First-principles data

Er2 Ni2 Zr1 (P-1, no. 2) by r²SCAN (remark: 4f moments left out) => total magnetization per formula unit 0.00 μB
Ag2 Fe1 K1 O8 V2 (P-3, no. 147) by r2SCAN+U => total magnetization per formula unit 0.00 μB
tetradymite-type Hf2PTe2 (R-3m) by r2SCAN+D4 => total magnetization per formula unit 0.00 μB
In1 Rb1 Se2 (C2/c, no. 15) by HSEsol => total magnetization per formula unit 0.00 μB
C5 Hf4 Np1 (I4/mmm, no. 139) by r²SCAN => total magnetization per formula unit 0.00 μB
Co4 Ni2 Ru1 (Cm, no. 8) by r²SCAN (remark: another spin order may be lower) => total magnetization per formula unit 9.17 μB
Gd1 H2 N1 O5 (P21, no. 4) by rev-vdW-DF2 (remark: in its own antiferromagnetic order) => total magnetization per formula unit 0.00 μB
Cd4 Co1 I10 (I-4, no. 82) by r2SCAN+U (remark: the magnetic order is undecided) => total magnetization per formula unit 3.0 μB
Mo1 Sb5 U3 (P63/mcm, no. 193) by r2SCAN+rVV10 => total magnetization per formula unit 4.42 μB
Cu1 Ir1 Mn1 Ti1 (P42/mmc, no. 131) by r2SCAN+rVV10 (remark: doubtful; another spin order may be lower) => total magnetization per formula unit 2.89 μB
Cs3Lu2Cl9 (P-3m1) by r²SCAN => total magnetization per formula unit 0.00 μB
V4Se4BrCl3 (Cm) by r2SCAN+D3(BJ) (remark: another spin order may be lower) => total magnetization per formula unit 8.00 μB
Ge3 Mo1 N4 (P-6m2, no. 187) by r²SCAN => total magnetization per formula unit 0.00 μB
Au2 Mg1 Mn1 N2 Pt4 (I4/mmm, no. 139) by r²SCAN (remark: not the ground state) => total magnetization per formula unit 3.81 μB
Pd1 Rh2 Ti3 (P4/mmm, no. 123) by r²SCAN => total magnetization per formula unit 1.65 μB
Br3 K1 Ni1 (P63/mmc, no. 194) by r2SCAN+U+rVV10 => total magnetization per formula unit 0.00 μB